DFT results

In5P4As (R3m) / DFT-PBEsol / unit cell volume (hexagonal axes): 777.9 Å³ / number of formula units Z: 3 / volume per atom: 25.93 Å³
cubic lithium zinc antimonide / DFT-r2SCAN / unit cell volume: 244.6 Å³ / number of atoms in the cell: 12 / volume per atom: 20.38 Å³
orthorhombic H6SrTi2 (Cmcm) / DFT-r2SCAN / unit cell volume: 528.1 Å³ / number of formula units Z: 4 / volume per atom: 14.67 Å³
In6TeSe2S3 (P3m1) / PET-OMat-S+D3(BJ) (machine-learned potential) / unit cell volume: 343.9 Å³ / number of atoms in the cell: 12 / volume per atom: 28.66 Å³
Th3P4-type titanium(IV) nitride (I-43d) / DFT-r2SCAN / unit cell volume: 255.9 Å³ / number of atoms in the cell: 28
cubic Ag3FO4Te (P-43m) / DFT-PBEsol / unit cell volume: 137.7 Å³ / number of formula units Z: 1
tetragonal Nb2PdTi5 (I4/mmm) / DFT-r2SCAN / unit cell volume (16 atoms): 268.3 Å³ / volume per atom: 16.77 Å³
AuGa2 (Fm-3m) / DFT-r2SCAN / unit cell volume (Z = 4): 227.8 Å³
orthorhombic ordered SrRu2GeAs0.5P0.5 (Amm2) / DFT-HSE06 / unit cell volume (20 atoms): 372.5 Å³ / volume per atom: 18.63 Å³
cubic Ba4Bi4Hf (P-43n) / r2SCAN+rVV10 / unit cell volume (72 atoms): 3102 Å³
monoclinic As2CuO6 (C2/m) / r2SCAN+U+rVV10 / unit cell volume (Z = 2): 176.2 Å³
orthorhombic ordered GaP0.75Sb0.25 (Amm2) / SevenNet-l3i5 (machine-learned potential) / unit cell volume: 364.2 Å³ / number of atoms in the cell: 16 / volume per atom: 22.76 Å³
orthorhombic CeHfNi2 (Amm2) / DFT-r2SCAN / unit cell volume (Z = 2): 142.3 Å³
rhombohedral H2HfN4Ta2 (R-3m) / DFT-PBEsol / unit cell volume (hexagonal axes, Z = 3): 259.7 Å³
TiVSi4 (F222) / DFT-PBEsol / unit cell volume (24 atoms): 313.9 Å³
hexagonal AgAlSr (P-62m) / r2SCAN+SOC / unit cell volume: 223.9 Å³ / number of atoms in the cell: 9
cubic YbAs (ytterbium arsenide) (Fm-3m) / PBE0 / unit cell volume (Z = 4): 203.0 Å³
monoclinic I4In2RbTl (P2/m) / mBEEF / unit cell volume (Z = 1): 378.4 Å³
wurtz-stannite CdLi2S4Sn / HSE06+D3 / unit cell volume: 344.8 Å³ / number of formula units Z: 2
rhombohedral As6Ga7N (R3m) / PET-OMat-S (machine-learned potential) / unit cell volume (hexagonal axes): 926.6 Å³ / number of atoms in the cell: 42 / volume per atom: 22.06 Å³
triclinic C2N6Sr3 (P-1) / DFT-r2SCAN / unit cell volume: 175.8 Å³ / number of atoms in the cell: 11
orthorhombic MnMoTa (Imma) / DFT-PBEsol / unit cell volume (Z = 4): 177.3 Å³
η-Hf3N2 / DFT (LDA) / unit cell volume (hexagonal axes): 199.2 Å³ / number of atoms in the cell: 15
rhombohedral CsAsF6 (cesium hexafluoroarsenate) (R-3) / DFT-r2SCAN / unit cell volume (hexagonal axes): 407.3 Å³ / number of formula units Z: 3
HfGe (P63/mmc) / rSCAN / unit cell volume: 78.44 Å³ / number of formula units Z: 2
rhombohedral FeNi3Pt3 (R3m) / PET-OMat-S (machine-learned potential) / unit cell volume (hexagonal axes, 21 atoms): 279.8 Å³
GaAl2BN4 (Pmm2) / rev-vdW-DF2 / unit cell volume (8 atoms): 109.8 Å³ / volume per atom: 13.72 Å³
trigonal MoS3SeW (P3m1) / GFN1-xTB (tight binding) (remark: doubtful: it relaxed to a cell whose proportions differ from the given one's by over 8%) / unit cell volume: 106.4 Å³ / number of formula units Z: 1
monoclinic Cs3CuS4Si2Te2 (C2/c) / r2SCAN+rVV10 / unit cell volume (Z = 4): 1541 Å³ / volume per atom: 32.10 Å³
monoclinic Pt2S4SeTaTe (Cm) / HSE06+D3(BJ) / unit cell volume: 349.3 Å³ / number of atoms in the cell: 18
orthorhombic SiY2 (Cmcm) / DFT-r2SCAN / unit cell volume: 313.7 Å³ / number of formula units Z: 4
ScCdPt2In2 (P-4m2) / PET-OMAD-S (machine-learned potential) / unit cell volume: 128.8 Å³ / number of atoms in the cell: 6